Simulation summary

When MnCo2Mg3 (space group P4/mmm) is calculated with DFT (PBEsol), the cell volume V (Z = 1) is 85.16 Å³.

When ordered In₀.₂Ga₀.₈P (space group #160) is calculated with MACE-MPA-0 (machine-learned potential), the cell volume V (hexagonal axes, 30 atoms) is 661.3 Å³.

When YGaAlN3 (space group P3m1) is calculated with DFT (PBE), the cell volume V (Z = 2) is 161.7 Å³.

We ran PET-OMat-S+D3(BJ) (machine-learned potential) on SiSSe (space group #12) and found that its cell volume V (Z = 4) is 306.4 Å³.